First-principles data

Q: What does DFT (r2SCAN) give for ZrCuGeAs (space group P4/nmm, #129)?
A: The Zr 4d projected DOS at the Fermi level (states/eV per Zr atom) is 0.27, the Cu 3d projected DOS at the Fermi level (states/eV per Cu atom) is 0.032, the Ge 4s projected DOS at the Fermi level (states/eV per Ge atom) is 0.019, the Ge 4p projected DOS at the Fermi level (states/eV per Ge atom) is 0.10, the As 4s projected DOS at the Fermi level (states/eV per As atom) is 0.003 and the As 4p projected DOS at the Fermi level (states/eV per As atom) is 0.077.